Computed values

[DFT (r2SCAN)] LaNiGe2 (space group Cmcm, No. 63): ε_2 at 0.5 eV excluding the intraband (Drude) term = 34, ε_2 at 0.75 eV excluding the intraband (Drude) term = 27, ε_2 at 1 eV excluding the intraband (Drude) term = 21, ε_2 at 1.25 eV excluding the intraband (Drude) term = 20, ε_2 at 1.5 eV excluding the intraband (Drude) term = 19, ε_2 at 2 eV excluding the intraband (Drude) term = 16
[DFT (r2SCAN)] Mg3Ga4Al7 (space group C2/m, No. 12): ε_2 at 0.5 eV excluding the intraband (Drude) term = 109, ε_2 at 0.75 eV excluding the intraband (Drude) term = 100, ε_2 at 1 eV excluding the intraband (Drude) term = 81, ε_2 at 1.25 eV excluding the intraband (Drude) term = 64, ε_2 at 1.5 eV excluding the intraband (Drude) term = 54, ε_2 at 2 eV excluding the intraband (Drude) term = 38